Calculated properties

Compound; Symmetry; Case; Method; Remark; Result; experiment
Cs3RbCa4As2Sb2; I4mm; -; r²SCAN; -; volume per atom 39.8 Å³/atom; -
monoclinic Hf3O3N2; Cm; Hf_i; r2SCAN with HSE06 band edges; -; "(+4/+3) defect level above the top of the valence band 2.69 eV; (+4/+3) defect level below the bottom of the conduction band 1.86 eV; (+3/+2) defect level above the top of the valence band 2.88 eV; (+3/+2) defect level below the bottom of the conduction band 1.67 eV; (+2/+1) defect level above the top of the valence band 3.10 eV; (+2/+1) defect level below the bottom of the conduction band 1.45 eV"; -
cubic WAl12; Im-3; -; r²SCAN; -; "mass density 3.94 g/cm^3; E_hull (compound itself excluded from the hull) 18 meV per atom; cohesive energy of the solid 4.00 eV atom⁻¹; electronic density of states at the Fermi level N(E_F) 0.27 per eV per atom"; density 3.88 g/cm³ (cubic)
rhombohedral TlCrS2; R3m; -; r²SCAN; -; bulk modulus K 64 GPa; -
rhombohedral Sr6PN2; R-3; -; r2SCAN+rVV10; -; N quadrupolar asymmetry parameter η_Q 0.00; -
tetragonal BaSiAs2; I-42d; temperature: 600, bands: hse06, carriers: holes, doping: 19; perturbation theory (r2SCAN); -; high-frequency dielectric constant ε_∞ used in the AMSET calculation 10.0; -
Cu2ZnSnSe2S2; Pmn21; -; GGA-PBEsol; -; volume per atom 21.0 Å³/atom; -
rhombohedral CaC2S2O6F6 (calcium triflate); R-3; -; r2SCAN+rVV10; -; volume per atom 14.5 Å³/atom; -
monoclinic Sr2Zr3O8; C2/m; F_O, 8j position, fractional coordinates 0.1, 0.22, 0.89, at the defect's most favourable allowed chemical potentials; r2SCAN with HSE06 band edges; further charges may be stable; defect formation energy E^f for a mid-gap Fermi level -1.19 eV; -
monoclinic Na2BeGeO4; P2_1/c; -; r²SCAN; -; constant-volume specific heat capacity at 298 K 0.749 J/(g K); -
trigonal Ge3S4Se2; P3m1; -; r2SCAN+rVV10; -; lowest zone-centre optic mode frequency (negative when imaginary) 22.14 cm^-1; -
cubic Ca2TiSiO6; Fm-3m; titanium 2p core state, reference: titanium, in space group 194; r²SCAN; -; "core-level-to-VBM binding energy difference 455.96 eV; chemical shift of the core level 2.16 eV; core-level shift excluding final-state screening 0.23 eV; screening contribution to the core-level shift 1.93 eV"; -
monoclinic C12H16N4O6S; P2_1; -; r2SCAN+rVV10; -; electron band mass 4.00 mₑ; -
rhombohedral WBO3; R-3c; temperature: 300; Boltzmann equation in r2SCAN+U; -; "mean fractional linewidth ⟨Γ/ω⟩ at T = 300 K from the r2SCAN+U phonon Boltzmann equation 0.60 %; proportion of κ_lat due to intermode phonon tunnelling at 300 K (Boltzmann transport, r²SCAN+U) 1.00 %"; -
CuAlBr4; P-42c; Cu vacancy; r2SCAN+rVV10 with HSE06 band edges; further charges may be stable; "zero-phonon line energy E_ZPL for capture of an electron by the defect with charge 0 3.04 eV; Franck–Condon relaxation energy on electron trapping by the 0 charge state 0.29 eV; mean phonon energy ħω for electron capture at q = 0 38 meV; HR factor S, lower limit (e⁻ capture, charge state 0) 7.8; classical barrier for nonradiative electron capture in the 0 charge state 6.46 eV; emission maximum assuming radiative electron capture by a center of charge 0 2.75 eV"; -
orthorhombic K2CdAu4S4; Ibam; temp. 300 K; r²SCAN; -; "κ_L along a 0.53 W/(m K); LTC along the b-axis 0.48 W/(m K); lattice part of the thermal conductivity along c 0.33 W/(m K)"; -